First-principles data

PET-MAD-S 1.6 (machine-learned potential) run on CaPtN (calcium platinum nitride) [P4/mmm] finished: unit-cell volume (Z = 1) = 50.00 Å³
DFT (PBE) run on Hf5SiN8 [I-4] finished: unit-cell volume = 367.7 Å³, number of atoms in the cell = 28, volume per atom = 13.13 Å³
r2SCAN meta-GGA run on Fe3CoN4 (iron cobalt nitride) [P-43m] finished: unit-cell volume = 74.56 Å³, number of formula units Z = 1
r2SCAN meta-GGA run on ErCoB4 (erbium cobalt boride) [Cmmm] finished: unit-cell volume = 222.5 Å³, number of formula units Z = 4, volume per atom = 9.270 Å³
LDA+U run on SrV2PdO8 (strontium vanadium palladium oxide) [P-3] finished: unit-cell volume (12 atoms) = 151.1 Å³, volume per atom = 12.59 Å³
vdW-DF2 run on Ga4GeSb2Se [I-42m] finished: unit-cell volume = 486.1 Å³, number of formula units Z = 2
DFT-LDA run on HgZn3S2Se2 [Pm] finished: unit-cell volume = 173.1 Å³, number of atoms in the cell = 8
PET-OMat-S+D3(BJ) (machine-learned potential) run on InGaAl3Sb5 (indium gallium aluminum antimonide) [Cm] finished: unit-cell volume = 602.8 Å³, number of formula units Z = 2
r2SCAN+rVV10 run on Sr3Sc2O5I2 [Cmcm] finished: unit-cell volume (Z = 4) = 940.8 Å³
r2SCAN meta-GGA run on Ti2NbC3 [P-3m1] finished: unit-cell volume (Z = 1) = 63.12 Å³
r2SCAN meta-GGA run on Ta2MnIr2NiZn2 [P-4m2] finished: unit-cell volume (8 atoms) = 112.4 Å³, volume per atom = 14.06 Å³
MS2 run on HfAuB4 (hafnium gold boride) [P6/mmm] finished: unit-cell volume (Z = 1) = 61.50 Å³